Calculated properties

Q: What does HSE06 give for CoCu (Pm-3m, cubic)?
A: The V/N is 12.6 Å³ per atom.

Task: estimate the r2SCAN+rVV10 result for Na4HgP2 (R-3m, rhombohedral) (temp. 300 K).
Answer: lattice thermal conductivity along the a axis within a single 100 nm grain 2.0 W/m·K, grain-interior phonon thermal conductivity parallel to b at 100 nm grain size 2.0 W/m·K and κL along c in a single 100 nm grain 1.5 W/m·K

Task: estimate the r²SCAN result for CeThNi2Ge2 (P-3m1, trigonal).
Answer: DOS at the Fermi level (SOC included) 0.52 per eV per atom

Task: estimate the vdW-DF3-opt1 result for Pt3In2S2 (R-3m, rhombohedral) (with the lattice vectors of Rh3In2S2).
Answer: density of electronic states g(E) within roughly 0.2 eV on either side of the Fermi level 0.447 states/eV per atom

Task: estimate the r2SCAN+rVV10 shifted to the HSE06 gap result for CaGeBr4 (C2/m, monoclinic).
Answer: n (λ = 589 nm, E nearly ⊥ bc) 2.14, index of refraction at 589 nm for light polarized 3° from the c-axis 2.21 and real part of the refractive index for E ∥ b at 589 nm 2.24

Task: estimate the r²SCAN result for Mn2CoPt2Cu3 (Amm2, orthorhombic).
Answer: V/N 13.3 Å³ per atom

Q: What does PBEsol give for Sc6Co3As2P (C2)?
A: The density of electronic states g(E) within roughly 0.4 eV on either side of the Fermi level is 0.728 states/eV per atom, the isotropic shear modulus μ (Hill approximation) is 58.39 GPa, the Young's modulus (Voigt–Reuss–Hill average) is 149.4 GPa, the highest phonon frequency at q = 0 for the cell used in the calculation is 338.3 1/cm, the alloy formation enthalpy from the Amm2 parent compounds Sc2CoAs and Sc2CoP is 2.127 meV atom⁻¹ and the ν_VRH is 0.280.

Task: estimate the r²SCAN result for AuIn2 (C2/m, monoclinic).
Answer: DOS(EF) 0.31 per eV per atom

Q: What does r²SCAN give for Be3ZnCd2S4Se2 (P1)?
A: The CBM effective mass is 0.29 m_0.

Q: What does r²SCAN give for Pb2O3 (Pnma)?
A: The formation energy relative to the convex hull is 59 meV atom⁻¹, the energy of cohesion is 3.88 eV/atom, the ρ_calc is 10.24 g cm⁻³ and the spin-orbit-corrected formation energy per atom is -0.930 eV/atom.
When Pb2O3 (P21/c) is measured, the density is 10.05 g/cm³ (298 K) and the formation enthalpy is -491.7 kJ/mol (298 K).

Q: What does r²SCAN give for the (01-11) surface of Th2N2Se (P-3m1)?
A: The surface ionization energy is 4.69 eV.

Task: estimate the HSE06 result for Cr3CAs(110) (Cmcm, orthorhombic) (t_film = 8.4 Å) (remark: not the ground state).
Answer: density of electronic states g(E) within roughly 0.2 eV on either side of the Fermi level 0.269 states/eV per atom, spin polarization P close to the Fermi level 30.81 % and largest on-site spin moment 3.239 μ_B

Q: What does r²SCAN give for ScAu5Zn6 (Immm, orthorhombic)?
A: The real part of the relative permittivity at 633 nm is -15 and the imaginary part of the dielectric constant at a wavelength of 633 nm is 31.

Q: What does r2SCAN+U give for NiCoMnF6 (P4_2nm, tetragonal)?
A: The n-type DOS effective mass is 42 m_0, the effective DOS Nc (T = 300 K) is 6.9e+21 cm^-3, the ΔE to next CB (same spin) is 0.19 eV, the hole eff. mass is 5.3 m_0, the mh* (DOS) is 10 m_0 and the effective valence band density of states (300 K) is 8.2e+20 cm^-3.

Task: estimate the r²SCAN result for the (10-12) surface of Ba3O2S (P-3m1) (ending in Ba over O).
Answer: occupied surface-state energy relative to the VBM 0.35 eV and mean tensile surface stress (τ11 + τ22)/2 1.1 N/m

Q: What does r2SCAN+U+rVV10 give for KCaCrBr6 (P-31c)?
A: The on-site magnetic moment m_Cr is 2.92 μ_B.

Task: estimate the r²SCAN result for NdNiP (P6_3/mmc, hexagonal).
Answer: formation enthalpy -1.26 eV/atom

Task: estimate the HSE06 + spin-orbit coupling result for n-type conduction in SrSnS2 (P2_1/c, monoclinic).
Answer: maximum power factor per unit relaxation time (PF/τ) at 300 K 11 ×10¹⁰ W/(m K² s), maximum power factor per unit relaxation time (PF/τ) at 600 K 28 ×10¹⁰ W/(m K² s) and maximum power factor per unit relaxation time (PF/τ) at 900 K 47 ×10¹⁰ W/(m K² s)

Task: estimate the r²SCAN result for Ti3AuC (P21/m).
Answer: reflectance (λ = 450 nm) 47 %, reflectance (λ = 550 nm) 53 %, reflectance (λ = 633 nm) 55 % and reflectance (λ = 650 nm) 56 %

Task: estimate the r²SCAN result for ScGa (I4_1/amd, tetragonal).
Answer: reflectance (λ = 450 nm) 41 %, reflectance (λ = 550 nm) 44 %, reflectance (λ = 633 nm) 58 % and reflectance (λ = 650 nm) 58 %

Q: What does r2SCAN+rVV10 give for CaScSb2 (R-3m)?
A: The incompressibility is 52 GPa.

Q: What does HSE06 give for C12H10O4PbS2 (C2/c)?
A: The computed energy gap is 2.50 eV.

Task: estimate the r2SCAN + spin-orbit coupling result for InAlP2 (P-4m2, tetragonal).
Answer: intrinsic conductivity normalised by the relaxation time τ at 900 K 7.1e-05 ×10¹⁸ per Ω m s

Task: estimate the r²SCAN result for HfTa2Co2CuInSn2 (P3m1).
Answer: total magnetic moment per atom 0.00 μ_B/atom